Formula & Symmetry & Method & Remark & Mixing enthalpy with respect to Pm Zn$_3$AsClI$_2$ and Pm Mg$_3$AsClI$_2$ [meV/atom] \\
\hline
Mg2ZnAsClI2 & Pm & DFT (LDA) & doubtful: the cell and its end members may not have kept one structure & -24.49 \\